LuSCl in P21/c; r²SCAN; volume of the unit cell (Z = 4) 278.9 Å³; volume per atom 23.24 Å³
Li₂CaHf₂N₄ in R3̄m, #166; r²SCAN; volume of the unit cell (hexagonal axes) 304.0 Å³; number of formula units Z 3; volume per atom 11.26 Å³